BiGaSnTe [No. 160] by DFT (LDA) (remark: doubtful: it includes the strain energy of another functional's geometry) -> formation enthalpy -0.1 eV per atom
In₂LiS₂Sb [No. 119] by DFT (LDA) (remark: doubtful: it includes the strain energy of another functional's geometry) -> formation enthalpy -0.6 eV per atom
GaSb₂Ti₅ [No. 140] by DFT (r2SCAN) -> formation enthalpy -0.6 eV per atom
Ir₂RuZr [No. 123] by DFT (r2SCAN) -> formation enthalpy -0.6 eV per atom
Ba2YWO6 [C2/m] by r2SCAN+U -> formation enthalpy -3.2 eV per atom
CuGeNO [No. 26] by r2SCAN+D3(BJ)-ATM -> formation enthalpy -0.6 eV per atom
Ba2IrAuZn6 [Fm-3m] by DFT (r2SCAN) -> formation enthalpy -0.4 eV per atom
Al₅Mn₃ [No. 139] by DFT (r2SCAN) -> formation enthalpy -0.3 eV per atom
AsAl3N3Sb [Cm] by DFT (PBEsol) -> formation enthalpy -0.6 eV per atom
Ba2PdTe [Imma] by DFT (PBEsol) -> formation enthalpy -1.0 eV per atom
CoPdNi4 [P3m1] by DFT (LDA) (remark: doubtful: it includes the strain energy of another functional's geometry) -> formation enthalpy 0.1 eV per atom
CoCuSc₃ [No. 69] by DFT (r2SCAN) -> formation enthalpy -0.2 eV per atom
Ir₂Pt₃ [No. 166] by DFT (r2SCAN) -> formation enthalpy 0.0 eV per atom
Sr2MgRhO6 [I4/m] by DFT (r2SCAN) -> formation enthalpy -2.2 eV per atom
Sr2CoFeO6 [Cmmm] by r2SCAN+U -> formation enthalpy -2.1 eV per atom
SrTlO3 [Pm-3m] by optB88-vdW -> formation enthalpy -1.5 eV per atom
KH2N [P21/m] by DFT (PBEsol) -> formation enthalpy -0.4 eV per atom [observed: formation enthalpy = -28.25 kcal/mol (298 K)]
BiInS₃ [No. 62] by MACE-MPA-0 (machine-learned potential) -> formation enthalpy -0.5 eV per atom
Sr2Sn2As2P [C2/m] by r2SCAN+rVV10 -> formation enthalpy -0.8 eV per atom
HfTi2ZrO8 [I-4] by DFT (PBEsol) -> formation enthalpy -3.4 eV per atom
PdZn₈ [No. 139] by DFT (PBEsol) -> formation enthalpy -0.1 eV per atom
CoRh [No. 123] by DFT (r2SCAN) -> formation enthalpy 0.0 eV per atom
CuGaF6 [C2/m] by r2SCAN+rVV10 -> formation enthalpy -2.2 eV per atom
Ag6CuF8 [C2/m] by r2SCAN+U -> formation enthalpy -1.3 eV per atom